Computed values

formula & space group & method & result \\
\hline
C$_6$H$_7$K$_2$NO$_9$S & P$\bar{1}$ & r²SCAN+rVV10 & Bader partial charge averaged over K sites 0.90 e; Bader partial charge averaged over C sites 0.27 e; Bader partial charge averaged over O sites -1.16 e; Bader partial charge averaged over N sites 0.22 e; Bader partial charge averaged over H sites 0.40 e; Bader partial charge averaged over S sites 3.98 e \\
Y$_2$PdPtIn$_4$ & Amm2 & r2SCAN meta-GGA & Bader partial charge averaged over Y sites 1.68 e; Bader partial charge averaged over Pd sites -1.28 e; Bader partial charge averaged over Pt sites -1.71 e; Bader partial charge averaged over In sites -0.09 e \\
C18H14Cl2PdSe2 & P-1 & r²SCAN+rVV10 & Bader partial charge averaged over Pd sites 0.41 e; Bader partial charge averaged over C sites -0.07 e; Bader partial charge averaged over H sites 0.07 e; Bader partial charge averaged over Se sites 0.51 e; Bader partial charge averaged over Cl sites -0.58 e \\
BiAlTe$_3$ & P2$_1$/m & r²SCAN+rVV10 & Bader partial charge averaged over Bi sites 0.81 e; Bader partial charge averaged over Al sites 1.97 e; Bader partial charge averaged over Te sites -0.93 e \\
BeAt$_2$O$_6$ & P2$_1$ & r2SCAN meta-GGA & Bader partial charge averaged over Be sites 1.77 e; Bader partial charge averaged over At sites 2.78 e; Bader partial charge averaged over O sites -1.22 e \\
Ca2InSn & P4/mmm & r2SCAN meta-GGA & Bader partial charge averaged over Ca sites 1.32 e; Bader partial charge averaged over In sites -1.20 e; Bader partial charge averaged over Sn sites -1.44 e \\
YCoBN & P4/nmm & r2SCAN meta-GGA & Bader partial charge averaged over Y sites 1.94 e; Bader partial charge averaged over Co sites -0.20 e; Bader partial charge averaged over B sites 0.33 e; Bader partial charge averaged over N sites -2.08 e \\
NiPd4Cu5 & P4/mmm & r2SCAN meta-GGA & Bader partial charge averaged over Ni sites 0.09 e; Bader partial charge averaged over Pd sites -0.27 e; Bader partial charge averaged over Cu sites 0.20 e \\
MnGa$_2$AlS$_6$ & C2/c & r2SCAN meta-GGA & Bader partial charge averaged over Mn sites 1.36 e; Bader partial charge averaged over Ga sites 1.35 e; Bader partial charge averaged over Al sites 2.38 e; Bader partial charge averaged over S sites -1.07 e \\
NaBiIn$_2$Br$_6$ & P2$_1$/c & r²SCAN+rVV10 & Bader partial charge averaged over Na sites 0.88 e; Bader partial charge averaged over Bi sites 1.53 e; Bader partial charge averaged over In sites 0.75 e; Bader partial charge averaged over Br sites -0.65 e \\
C$_{16}$H$_{12}$I$_2$ & R$\bar{3}$m & r²SCAN+rVV10 & Bader partial charge averaged over C sites -0.04 e; Bader partial charge averaged over H sites 0.06 e; Bader partial charge averaged over I sites -0.05 e \\
V4Ni2P3 & Amm2 & r2SCAN meta-GGA & Bader partial charge averaged over V sites 1.04 e; Bader partial charge averaged over Ni sites -0.14 e; Bader partial charge averaged over P sites -1.28 e \\
NaYbMo$_2$O$_8$ & I$\bar{4}$ & r2SCAN meta-GGA & Bader partial charge averaged over Na sites 0.90 e; Bader partial charge averaged over Yb sites 2.27 e; Bader partial charge averaged over Mo sites 2.77 e; Bader partial charge averaged over O sites -1.09 e \\
Eu$_2$IrGa$_3$ & P6$_3$/mmc & r2SCAN meta-GGA & Bader partial charge averaged over Eu sites 1.20 e; Bader partial charge averaged over Ir sites -1.52 e; Bader partial charge averaged over Ga sites -0.29 e \\
KNa2CoO4 & I-42m & r²SCAN+U & Bader partial charge averaged over K sites 0.84 e; Bader partial charge averaged over Na sites 0.88 e; Bader partial charge averaged over Co sites 1.72 e; Bader partial charge averaged over O sites -1.08 e \\
YNiSi$_2$ & R$\bar{3}$m & r2SCAN meta-GGA & Bader partial charge averaged over Y sites 1.64 e; Bader partial charge averaged over Ni sites -0.85 e; Bader partial charge averaged over Si sites -0.39 e \\
C$_{14}$H$_{16}$AuS$_6$ & P$\bar{1}$ & r²SCAN+rVV10 & Bader partial charge averaged over Au sites 0.42 e; Bader partial charge averaged over C sites -0.10 e; Bader partial charge averaged over H sites 0.02 e; Bader partial charge averaged over S sites 0.10 e \\
C22H38O6 & P1 & r²SCAN+rVV10 & Bader partial charge averaged over C sites 0.23 e; Bader partial charge averaged over H sites 0.05 e; Bader partial charge averaged over O sites -1.14 e \\
C$_{15}$H$_{18}$O$_2$S & P2$_1$ & r²SCAN+rVV10 & Bader partial charge averaged over C sites 0.05 e; Bader partial charge averaged over H sites 0.08 e; Bader partial charge averaged over O sites -1.15 e; Bader partial charge averaged over S sites 0.11 e \\
MnAu2 & I4/mmm & r2SCAN meta-GGA & Bader partial charge averaged over Mn sites 1.05 e; Bader partial charge averaged over Au sites -0.52 e \\
BaScBi$_2$ & C2/m & r²SCAN+rVV10 & Bader partial charge averaged over Ba sites 1.27 e; Bader partial charge averaged over Sc sites 1.50 e; Bader partial charge averaged over Bi sites -1.38 e \\
Ti$_3$Co$_4$As$_4$ & Pm & r2SCAN meta-GGA & Bader partial charge averaged over Ti sites 1.43 e; Bader partial charge averaged over Co sites -0.18 e; Bader partial charge averaged over As sites -0.89 e \\
Mg$_2$Pd$_2$AgZn$_5$ & P4/mbm & r2SCAN meta-GGA & Bader partial charge averaged over Mg sites 1.58 e; Bader partial charge averaged over Pd sites -1.33 e; Bader partial charge averaged over Ag sites -0.34 e; Bader partial charge averaged over Zn sites -0.03 e \\
AlTa$_4$Te$_6$Se$_2$ & Imm2 & r²SCAN+rVV10 & Bader partial charge averaged over Al sites 1.98 e; Bader partial charge averaged over Ta sites 1.27 e; Bader partial charge averaged over Te sites -0.89 e; Bader partial charge averaged over Se sites -0.88 e \\